GFN1-xTB (tight binding) predicts that hexagonal diamond Si (P63/mmc) has a volume of the unit cell of 88.10 Å³ and a number of atoms in the cell of 4.

MACE-MPA-0+D3(BJ) (machine-learned potential) gives Al5In3O12 (P1) a unit cell volume (20 atoms) of 192.5 Å³.

MACE-MPA-0 (machine-learned potential) gives MnCoFe4Pt2Pd2Ni2 (Pm) a unit cell volume of 159.8 Å³ and a number of atoms in the cell of 12.

GFN1-xTB (tight binding) gives In3AlN4 (P3m1) a unit cell volume of 129.0 Å³ and a number of formula units Z of 1.

DFT (r2SCAN) gives HgAl4 (P-3) a unit cell volume (30 atoms) of 534.0 Å³ and a volume per atom of 17.80 Å³.

DFT (r2SCAN) gives TiAgAl5 (P4/mmm) a unit cell volume (Z = 1) of 118.3 Å³.

DFT (r2SCAN) gives Y2TiIr3 (P63/mmc) a conventional cell volume (Z = 2) of 218.6 Å³.

r²SCAN+rVV10 predicts that C16H14Cl2Mo2N6O5 (P-1) has a unit cell volume (Z = 1) of 522.4 Å³.

DFT (PBEsol) predicts that body-centered cubic Cu has a unit-cell volume of 22.62 Å³, a number of atoms in the cell of 2 and a volume per atom of 11.31 Å³.

PET-MAD-S 1.6+D3(BJ) (machine-learned potential) predicts that AgCuAl2Se4 (I-4) has a volume of the conventional unit cell of 362.6 Å³ and a number of formula units Z of 2.

DFT (PBEsol) gives Ba3RuO5 (Immm) a unit cell volume (18 atoms) of 292.1 Å³.

hybrid DFT (HSE06) gives MgPb2S2Se (I4/mmm) a volume of the conventional unit cell of 297.9 Å³ and a number of formula units Z of 2.

r²SCAN+rVV10 predicts that CsInO2 (P41212) has a conventional cell volume (Z = 4) of 335.7 Å³.

DFT (r2SCAN) gives SrLaAl2O6 (P4/mmm) a unit cell volume (Z = 1) of 109.2 Å³ and a volume per atom of 10.92 Å³.

PET-OMat-S+D3(BJ) (machine-learned potential) gives Hg4Te3Se (P-43m) a unit cell volume of 270.2 Å³, a number of atoms in the cell of 8 and a volume per atom of 33.77 Å³.

SevenNet-0 (machine-learned potential) gives Sc2Cu6Ge (C2/m) (remark: doubtful: it relaxed to a cell whose proportions differ from the given one's by over 8%) a volume of the conventional unit cell (18 atoms) of 263.1 Å³.

PET-OMat-S (machine-learned potential) predicts that Cd2Hg2S2SeTe (Amm2) has a cell volume V (16 atoms) of 478.8 Å³ and a volume per atom of 29.92 Å³.

r²SCAN+U+rVV10 predicts that Cs3W2OCl10 (I4/mmm) has a unit cell volume (Z = 2) of 958.7 Å³.

DFT (PBE) predicts that LuCo2Be2 (I4/mmm) has a unit-cell volume of 125.8 Å³ and a number of formula units Z of 2.

DFT (PBEsol) gives MgBeSi2As4 (I-4) a conventional cell volume of 337.8 Å³, a number of formula units Z of 2 and a volume per atom of 21.11 Å³.

BLYP gives defect chalcopyrite ZnGa2Se4 a cell volume V (14 atoms) of 376.6 Å³.

rigid-ion Morse (force field) gives alpha-quartz GeO2 a unit cell volume of 149.6 Å³ and a number of formula units Z of 3.

DFT (LDA) predicts that SnHg3S4 (P-43m) has a conventional cell volume (8 atoms) of 214.7 Å³ and a volume per atom of 26.84 Å³.

vdW-DF-C09 predicts that Ga3Al3N4P2 (Cm) has a conventional cell volume (24 atoms) of 330.0 Å³.

hybrid DFT (HSE06) predicts that CoPt3Ni2Si3 (Imm2) has a unit cell volume of 238.7 Å³ and a number of atoms in the cell of 18.

DFT (LDA) gives ZnSnO2 (P4/nmm) a unit cell volume of 113.6 Å³ and a number of formula units Z of 2.

DFT (LDA) predicts that RhAsS (P213) has a unit-cell volume (12 atoms) of 188.2 Å³.

PBE+D3(BJ) predicts that W2S3Se (Cm) has a volume of the unit cell (12 atoms) of 216.4 Å³ and a volume per atom of 18.03 Å³.

DFT (PBEsol) gives PdRu6Sn4 (P3m1) a unit cell volume (11 atoms) of 181.8 Å³.

hybrid DFT (HSE06) predicts that CdIn2GeSbAs3 (Cm) has a volume of the unit cell (Z = 2) of 453.0 Å³.

rev-vdW-DF2 predicts that cubic HgF2 has a cell volume (12 atoms) of 175.3 Å³.

DFT (r2SCAN) predicts that CeFeSi2 (P21/m) has a conventional cell volume (8 atoms) of 136.8 Å³.